{"compound": "K3LaU2Te6", "space_group": "C2/m", "method": "r²SCAN+rVV10", "Vzz(La) [×10²¹ V/m²]": 1.78, "EFG asymmetry parameter η at the La site": 0.05, "magnitude of CQ(La) [MHz]": 8.89, "La NQR frequency ν_NQR (highest line) [MHz]": 1.90}
{"compound": "HfTa4Mn5", "space_group": "P4/mmm, no. 123", "method": "r²SCAN", "Vzz(Hf) [×10²¹ V/m²]": -5.65, "EFG asymmetry parameter η at the Hf site": 0.00, "magnitude of CQ(Hf) [MHz]": 460, "Hf NQR frequency ν_NQR (highest line) [MHz]": 98.6}
{"compound": "ZrSeTe", "space_group": "P63mc, no. 186", "system": "two-dimensional (2D) nanosheet, 3 layers", "method": "r²SCAN+D3(BJ)", "cleaving energy [J/m2]": 0.34}
{"compound": "LiAcOI2", "space_group": "P4/nmm, no. 129", "method": "r²SCAN + spin-orbit coupling", "r2SCAN Eg w/ SOC [eV]": 3.46}